First-principles data

We ran r2SCAN+rVV10 on Sn<sub>0.56</sub>In<sub>0.39</sub>Si<sub>0.05</sub>O<sub>1.81</sub> glass (remark: a learned potential made the glass) and found that its vibrational entropy at 300 K is 2.44 k_B per atom and its zero-point energy is 67.9 meV/atom.
We ran r2SCAN+rVV10 on In<sub>0.58</sub>Sn<sub>0.26</sub>W<sub>0.16</sub>O<sub>1.87</sub> glass (remark: a learned potential made the glass) and found that its vibrational entropy at 300 K is 2.59 k_B per atom and its zero-point energy is 65.8 meV/atom.
When Nb<sub>0.38</sub>Ti<sub>0.28</sub>W<sub>0.18</sub>Zr<sub>0.16</sub>O<sub>2.37</sub> glass is calculated with r2SCAN+rVV10 (remark: a learned potential made the glass), the vibrational entropy at 300 K is 2.33 k_B per atom and the zero-point energy is 72.9 meV/atom.
When Ca<sub>0.64</sub>Ti<sub>0.26</sub>La<sub>0.1</sub> glass is calculated with r2SCAN (remark: a learned potential made the glass; the alloy has partly unmixed), the vibrational entropy at 300 K is 5.02 k_B per atom and the zero-point energy is 23.3 meV/atom.
When Al<sub>0.59</sub>Ti<sub>0.29</sub>Zr<sub>0.12</sub>O<sub>1.71</sub> glass is calculated with r2SCAN+rVV10 (remark: a learned potential made the glass), the vibrational entropy at 300 K is 1.78 k_B per atom and the zero-point energy is 83.3 meV/atom.
We ran r2SCAN on Co<sub>0.57</sub>Cr<sub>0.3</sub>B<sub>0.13</sub> glass (remark: a learned potential made the glass) and found that its vibrational entropy at 300 K is 3.20 k_B per atom and its zero-point energy is 44.4 meV/atom.
When yttrium hafnium oxynitride glass (Y<sub>0.55</sub>Hf<sub>0.45</sub>O<sub>1.109</sub>N<sub>0.41</sub>) is calculated with r2SCAN+rVV10 (remark: a learned potential made the glass), the vibrational entropy at 300 K is 2.60 k_B per atom and the zero-point energy is 62.3 meV/atom.
We ran r2SCAN+rVV10 on amorphous C48B42H10 at 1.727 g/cm³ (remark: a learned potential made the glass) and found that its vibrational entropy at 300 K is 0.867 k_B per atom and its zero-point energy is 150 meV/atom.
When amorphous La56Al44 oxide is calculated with r2SCAN+rVV10 (remark: a learned potential made the glass), the vibrational entropy at 300 K is 2.55 k_B per atom and the zero-point energy is 67.2 meV/atom.
When silicon-boron-carbon glass (8 at.% Si, 35 at.% B and 57 at.% C, 2.946 g/cm3) is calculated with r2SCAN+rVV10 (remark: a learned potential made the glass; the glass is under strong stress), the vibrational entropy at 300 K is 0.750 k_B per atom and the zero-point energy is 140 meV/atom.
We ran r2SCAN+rVV10 on Ta<sub>0.76</sub>La<sub>0.24</sub>O<sub>x</sub> glass (remark: a learned potential made the glass) and found that its vibrational entropy at 300 K is 2.59 k_B per atom and its zero-point energy is 68.1 meV/atom.
We ran r2SCAN+rVV10 on silicon-tellurium glass (30 at.% Si and 70 at.% Te) (remark: a learned potential made the glass) and found that its vibrational entropy at 300 K is 5.08 k_B per atom and its zero-point energy is 29.6 meV/atom.
We ran r2SCAN+rVV10 on BCH glass (atomic ratio B:C:H = 40:55:5, 2.944 g/cm3) (remark: a learned potential made the glass; the glass is under strong stress) and found that its vibrational entropy at 300 K is 0.595 k_B per atom and its zero-point energy is 158 meV/atom.
When Ta<sub>0.74</sub>Ge<sub>0.17</sub>Ti<sub>0.09</sub>O<sub>2.37</sub> glass is calculated with r2SCAN+rVV10 (remark: a learned potential made the glass), the vibrational entropy at 300 K is 2.41 k_B per atom and the zero-point energy is 73.2 meV/atom.
When Ge<sub>0.38</sub>Se<sub>0.34</sub>As<sub>0.28</sub> glass is calculated with r2SCAN+rVV10 (remark: a learned potential made the glass), the vibrational entropy at 300 K is 4.62 k_B per atom and the zero-point energy is 28.1 meV/atom.
When silicon-nitrogen glass (63 at.% Si and 37 at.% N, 2.482 g/cm3) is calculated with r2SCAN+rVV10 (remark: a learned potential made the glass), the vibrational entropy at 300 K is 1.68 k_B per atom and the zero-point energy is 88.9 meV/atom.
When Se<sub>0.57</sub>Sb<sub>0.43</sub> glass is calculated with r2SCAN+rVV10 (remark: a learned potential made the glass), the vibrational entropy at 300 K is 5.47 k_B per atom and the zero-point energy is 21.2 meV/atom.
When In<sub>0.57</sub>Zn<sub>0.29</sub>Al<sub>0.14</sub>O<sub>1.35</sub> glass is calculated with r2SCAN+rVV10 (remark: a learned potential made the glass), the vibrational entropy at 300 K is 2.60 k_B per atom and the zero-point energy is 63.4 meV/atom.
We ran r2SCAN+rVV10 on Te<sub>0.61</sub>Se<sub>0.15</sub>Sb<sub>0.14</sub>Si<sub>0.1</sub> glass (remark: a learned potential made the glass) and found that its vibrational entropy at 300 K is 5.66 k_B per atom and its zero-point energy is 22.2 meV/atom.
We ran r2SCAN+rVV10 on Zr<sub>0.4</sub>Bi<sub>0.34</sub>Te<sub>0.26</sub>O<sub>1.83</sub> glass (remark: a learned potential made the glass) and found that its vibrational entropy at 300 K is 2.84 k_B per atom and its zero-point energy is 60.3 meV/atom.
When Te<sub>0.51</sub>Se<sub>0.28</sub>Ge<sub>0.21</sub> glass is calculated with r2SCAN+rVV10 (remark: a learned potential made the glass), the vibrational entropy at 300 K is 5.51 k_B per atom and the zero-point energy is 22.4 meV/atom.
When amorphous Zr60Nb40 oxide is calculated with r2SCAN+rVV10 (remark: a learned potential made the glass), the vibrational entropy at 300 K is 2.29 k_B per atom and the zero-point energy is 69.8 meV/atom.
We ran r2SCAN+rVV10 on silicon zirconium oxynitride glass (Si<sub>0.75</sub>Zr<sub>0.25</sub>O<sub>0.58</sub>N<sub>0.947</sub>) (remark: a learned potential made the glass) and found that its vibrational entropy at 300 K is 1.56 k_B per atom and its zero-point energy is 99.3 meV/atom.
We ran r2SCAN+rVV10 on Zr<sub>0.55</sub>Ta<sub>0.21</sub>Al<sub>0.17</sub>Lu<sub>0.07</sub>O<sub>1.98</sub> glass (remark: a learned potential made the glass) and found that its vibrational entropy at 300 K is 2.23 k_B per atom and its zero-point energy is 72.0 meV/atom.